According to HSE06, CuSe2Cl (P21/c) has a calculated 1L band gap of 1.81 eV.
At the r²SCAN+rVV10 level, ordered Ba0.25Ca0.75Br2 (R-3m, no. 166) shows a calculated 1L band gap of 5.38 eV and a calculated lowest single-layer direct bandgap of 5.40 eV.